Calculated properties

Compound; Symmetry; System; Theory; Remark; Result
AlK3O3; C2/m; p-type conduction; r²SCAN+SOC; The holes are so heavy that they may hop rather than move in bands, which the calculation assumes; "thermopower at 900 K for a doping level of 1e+18 cm⁻³ 874 μV K⁻¹; thermopower at 900 K for a doping level of 1e+19 cm⁻³ 675 μV K⁻¹; thermopower at 900 K for a doping level of 1e+20 cm⁻³ 477 μV K⁻¹; thermopower at 900 K for a doping level of 1e+21 cm⁻³ 278 μV K⁻¹"
Ca3AlO; Pm-3m; +1% uniaxial strain along [110]; AM05; -; DOS near EF (about ±0.2 eV) 0.699 states/eV per atom
Al4MgSb5; I-4; -; r2SCAN; -; ΔEf -0.22 eV atom⁻¹
HgMgSi2As4; I-4; -; HSE06+SOC; -; undoped Seebeck coefficient at 900 K in the density-of-states scattering model -798 μV K⁻¹
CaTl2O4; Cmcm; -; r2SCAN; -; VB1–VB2 splitting 0.40 eV
AuNaO2; Cmcm; for T = 300 K; r2SCAN; -; "median group velocity vg of the heat carriers in the direction of maximum thermal conductivity 4.2 km s⁻¹; median τ of heat-carrying phonons along the κ_max direction 2.3 ps"
Cd2CsCl5; Cmcm; -; r²SCAN+rVV10; -; "n(Cs 5p) per atom summed over filled states 6.0; band center ε_5p − E_VBM of occupied Cs states -5.82 eV; n(Cd 4d) per atom summed over filled states 10; band center ε_4d − E_VBM of occupied Cd states -6.78 eV; n(Cl 3p) per atom summed over filled states 5.7; band center ε_3p − E_VBM of occupied Cl states -1.45 eV"
AsTe2; C2/m; -; r²SCAN+D3(BJ); -; volume per atom 30.9 Å^3/atom
InFe6Sc12; Im-3; -; r2SCAN; -; "μ0M 0.25 T; degree of spin polarisation at the Fermi energy -21 %"
Ba3K2Br8; Cmmm; -; r²SCAN+rVV10 shifted to the HSE06 gap; -; "photon energy at which the direct absorption coefficient reaches 1 μm⁻¹ 5.39 eV; calculated absorption onset relative to the band gap 0.25 eV; photon energy at which the direct absorption coefficient reaches 10 μm⁻¹ 5.47 eV; direct absorption coefficient at 589 nm 0.00 per μm; ideal solar cell efficiency for a 0.5 μm thick absorber with direct absorption only 0.0 %"
Cr5B3; I4/mcm; -; BLYP; -; m_spin(Cr) 0.00 Bohr magnetons
PdYAs; Pnma; -; r²SCAN+SOC; The undoped crystal's own electrons and holes change the coefficient by 10 μV/K or more up to 10¹⁹ per cm³ at 300 K, up to 10²⁰ at 600 K and up to 10²⁰ at 900 K, and the second set's often at heavier doping and lower temperature too. Those values, of which some even have their sign reversed, hang on the gap, and on giving electrons and holes the same relaxation time. r2SCAN can close a real gap. HSE06 gives these bands a gap of 0.02 eV; "σ/τ (undoped, 300 K) 2.9 ×10¹⁸ per Ω m s; σ/τ (undoped, 600 K) 7.8 ×10¹⁸ per Ω m s; σ/τ (undoped, 900 K) 13 ×10¹⁸ per Ω m s"
AlZnNaF6; P-31c; -; r²SCAN shifted to the HSE06 gap; -; "ordinary-ray index of refraction at a wavelength of 589 nm 1.39; index of refraction along c at a wavelength of 589 nm 1.37"
RhSi; P21/c; -; r²SCAN+SOC; The undoped crystal's own electrons and holes change the coefficient by 10 μV/K or more up to 10²⁰ per cm³ at 300 K, up to 10²¹ at 600 K and up to 10²¹ at 900 K, and the second set's often at heavier doping and lower temperature too. Those values, of which some even have their sign reversed, hang on the overlap, and on giving electrons and holes the same relaxation time. HSE06 gives these bands no gap; "undoped σ/τ along the least conducting axis at 300 K 29 ×10¹⁸ per Ω m s; undoped σ/τ along the least conducting axis at 600 K 34 ×10¹⁸ per Ω m s; undoped σ/τ along the least conducting axis at 900 K 36 ×10¹⁸ per Ω m s"
Pd(001) deposited on baddeleyite-structured ZrO2(−111); -; -; r²SCAN+rVV10 with HSE06 band edges; -; electron Schottky barrier 2.13 eV
MnHf2MoN2; P4mm; -; r2SCAN; -; ΔEf -1.20 eV atom⁻¹
TiLiRbCl6; P312; -; r²SCAN+rVV10; -; "energy above the convex hull 46 meV atom⁻¹; cohesion energy 3.74 eV atom⁻¹; density ρ 2.34 g/cc"
AlW2ZrC2; P63/mmc; -; r2SCAN; -; DOS near EF (about ±0.4 eV) 0.433 states/eV per atom
In3Y2LaTe6; C2/m; -; HSE06+SOC; -; "intrinsic Seebeck coefficient along the least conductive principal axis at 300 K 152 μV K⁻¹; intrinsic Seebeck coefficient along the least conductive principal axis at 600 K 44 μV K⁻¹; intrinsic Seebeck coefficient along the least conductive principal axis at 900 K 16 μV K⁻¹"
ScMnFeC2; I-4m2; -; r2SCAN; -; density ρ 5.86 g/cc
La3TeO7; Cmcm; -; r2SCAN; -; "Vzz at the Te nucleus 11.1 ×10²¹ V/m²; η of the EFG at Te 0.15"
Bi2AuCuMg2; Pm; -; r2SCAN; -; ΔEf -0.25 eV atom⁻¹
YAsSe; I4/mmm; -; r2SCAN; -; "ħω_p (intraband, unscreened) 5.24 eV; minimum unscreened plasma energy over polarizations 0.54 eV; lowest-energy plasmon 17.73 eV; localized surface plasmon resonance quality factor −ε1/ε2 at 633 nm 0.10; solar absorptance at zero transmittance 47 %"
AlRhCaSi2; I-4m2; -; r2SCAN; -; "Vzz at the Ca nucleus -0.02 ×10²¹ V/m²; Vzz at the Rh nucleus -0.96 ×10²¹ V/m²; η of the EFG at Rh 0.00; Vzz at the Al nucleus -0.17 ×10²¹ V/m²; η of the EFG at Al 0.00; absolute value of eQV_zz/h at the aluminum nucleus 0.612 MHz"